{"compound": "Pb2(VO)3(SeO3)5", "space_group": "Pnma", "method": "r2SCAN+D4", "unit cell volume (Z = 4) [Å³]": 1627, "volume per atom [Å³]": 14.53}
{"compound": "Cs2InP", "space_group": "Amm2", "method": "PET-MAD-S 1.6 (machine-learned potential)", "volume of the unit cell (Z = 2) [Å³]": 324.3, "volume per atom [Å³]": 40.54}
{"compound": "Hg2MgSe2Te", "space_group": "Immm", "method": "DFT-PBEsol", "unit cell volume (12 atoms) [Å³]": 285.1}
{"compound": "hcp cobalt", "space_group": "P6_3/mmc", "method": "DFT-PBEsol", "cell volume V [Å³]": 20.73, "number of atoms in the cell": 2, "volume per atom [Å³]": 10.37}
{"compound": "HfPtS4", "space_group": "P2/m", "method": "SevenNet-0+D3(BJ) (machine-learned potential)", "unit cell volume [Å³]": 112.9, "number of formula units Z": 1}
{"compound": "Cu2MnAl Heusler alloy", "method": "DFT (r2SCAN)", "unit cell volume [Å³]": 206.1, "number of atoms in the cell": 16}
{"compound": "NaVTeO5", "space_group": "P21/c", "method": "DFT (r2SCAN)", "conventional cell volume [Å³]": 442.9, "number of formula units Z": 4}
{"compound": "scandium tantalate", "space_group": "C2/c", "method": "SevenNet-0 (machine-learned potential)", "conventional cell volume [Å³]": 274.5, "number of formula units Z": 4}
{"compound": "Rh4NiIn5", "space_group": "P4/mmm", "method": "DFT (r2SCAN)", "unit cell volume (10 atoms) [Å³]": 162.0}
{"compound": "TaPd2Ga", "space_group": "P4/mmm", "method": "WC", "conventional cell volume (Z = 1) [Å³]": 60.43}
{"compound": "TiB4O2N4", "space_group": "P-1", "method": "r2SCANh", "conventional cell volume (66 atoms) [Å³]": 683.8}
{"compound": "Sc2NiAl8", "space_group": "P4/mmm", "method": "hybrid DFT (HSE06)", "conventional cell volume (11 atoms) [Å³]": 181.2}
{"compound": "TaGe", "space_group": "Pnma", "method": "DFT (r2SCAN)", "cell volume [Å³]": 132.6, "number of atoms in the cell": 8}
{"compound": "Be2GaPN4", "space_group": "I-42m", "method": "DFT (r2SCAN)", "cell volume V (Z = 2) [Å³]": 137.0}
{"compound": "NaSc2S3", "space_group": "P-3m1", "method": "r2SCAN+rVV10", "conventional cell volume (Z = 1) [Å³]": 113.8, "volume per atom [Å³]": 18.97}
{"compound": "BaBiO2I", "space_group": "Cmcm", "method": "DFT-PBE", "conventional cell volume [Å³]": 526.0, "number of atoms in the cell": 20}